Simulation summary

tetragonal Nb5Ge3
functional: BLYP
E_f: -0.31 eV atom⁻¹

vanadium dioxide (Fmm2, #42), in the unit cell of TaO2
functional: rVV10
mean density of states in a window of roughly ±0.2 eV centred on EF: 0.464 states/eV per atom
mean magnitude of the group velocity on the Fermi surface: 1.659 10⁵ m/s
spin polarization near the Fermi level: -40.10 %
max. atomic spin moment ms: 0.728 μB